Computed values

1. RbLaBeSe3 [Cmcm, orthorhombic]: r²SCAN+rVV10 mean Bader basin volume V_Bader of Rb 28.8 Å3, mean Bader basin volume V_Bader of La 21.7 Å3, mean Bader basin volume V_Bader of Be 2.9 Å3, mean Bader basin volume V_Bader of Se 41.3 Å3
2. La8NiIr5 [I-4]: r2SCAN mean Bader basin volume V_Bader of La 22.6 Å3, mean Bader basin volume V_Bader of Ni 25.8 Å3, mean Bader basin volume V_Bader of Ir 31.1 Å3